Calculated properties

Compound & Symmetry & Functional & Remark & Result \\
\hline
Tl2TeSe4 & Cmcm & r²SCAN+rVV10 & - & magnetic moment 0.00 μB/formula unit \\
LuMn2Sn2 & I4/mmm & PBEsol+U & not the ground state & magnetic moment 0.00 μB/formula unit \\
K2Zn3Si2Se8 & C2 & r²SCAN+rVV10 & - & net moment per formula unit 0.00 μB \\
ReTcB4 & P-6m2 & r²SCAN & - & magnetic moment 0.00 μB/formula unit \\